Calculated properties

[r²SCAN] Sr3Ga4 [Immm]: unit-cell volume = 403.8 Å³, number of atoms in the cell = 14
[SevenNet-l3i5 (machine-learned potential)] Hf2MnTe4 [C2/m]: unit cell volume (Z = 2) = 374.5 Å³, volume per atom = 26.75 Å³
[MACE-MPA-0 (machine-learned potential)] Al2CuPt2CoTa2 [P-4m2]: unit cell volume = 118.4 Å³, number of atoms in the cell = 8, volume per atom = 14.80 Å³
[GGA-PBEsol] Al3Hf3C5 [P63/mmc]: conventional cell volume = 259.8 Å³, number of atoms in the cell = 22, volume per atom = 11.81 Å³
[GGA-PBEsol] Ru6ZrP4 [P-6m2]: unit cell volume (11 atoms) = 148.0 Å³, volume per atom = 13.46 Å³
[GGA-PBEsol] Cu3Pt5 [R-3m]: unit cell volume (hexagonal axes) = 332.0 Å³, number of formula units Z = 3
[r²SCAN] ZrSiO4 [I41/amd]: unit cell volume (24 atoms) = 263.0 Å³, volume per atom = 10.96 Å³
[r²SCAN] G-phase Al12Mn: conventional cell volume = 414.7 Å³, number of atoms in the cell = 26
[r²SCAN] InNi2Ge [Pbcm]: volume of the conventional unit cell = 242.2 Å³, number of atoms in the cell = 16
[r²SCAN] Sn2AuCu5 [Pmm2]: unit cell volume = 119.7 Å³, number of atoms in the cell = 8
[r²SCAN] MoTaTiC3 [Cmcm]: cell volume (48 atoms) = 501.1 Å³
[r²SCAN] Cs2Al2O9P2 [P-1]: volume of the unit cell = 251.1 Å³, number of atoms in the cell = 15, volume per atom = 16.74 Å³
[r²SCAN+D3(BJ)] VSeSN3Cl2 [P-1]: conventional cell volume = 297.8 Å³, number of atoms in the cell = 16, volume per atom = 18.61 Å³
[r²SCAN] MgScTiCSn [Pmmm]: conventional cell volume = 84.17 Å³, number of atoms in the cell = 5
[PET-OMat-S (machine-learned potential)] CuKCl2 [P4/mmm]: volume of the conventional unit cell (Z = 1) = 97.79 Å³
[r²SCAN+D4] MgBiO3 [R-3]: unit cell volume (hexagonal axes) = 401.0 Å³, number of formula units Z = 6
[r²SCAN] NbTi4N4 [I4/m]: cell volume = 191.9 Å³, number of atoms in the cell = 18
[r²SCAN+rVV10] PaCs2I4Br2 [C2/m]: unit cell volume = 778.0 Å³, number of atoms in the cell = 18, volume per atom = 43.22 Å³
[r²SCAN] SnAlMn [Cmcm]: volume of the unit cell (12 atoms) = 217.1 Å³, volume per atom = 18.09 Å³
[B3LYP] alpha-Ti [P63/mmc]: volume of the unit cell = 34.82 Å³, number of atoms in the cell = 2
[SevenNet-l3i5 (machine-learned potential)] PbSnAu2Cu2O4 [C2]: cell volume (Z = 2) = 316.5 Å³
[r²SCAN] Ir5FeLu2B2 [P4/mbm]: volume of the conventional unit cell (Z = 2) = 277.8 Å³
[r²SCAN] IrCu2O4 [P2/m]: volume of the conventional unit cell (Z = 2) = 154.4 Å³
[r²SCAN+SOC] Ga5ZnSc [P4/mmm]: unit-cell volume (Z = 1) = 123.4 Å³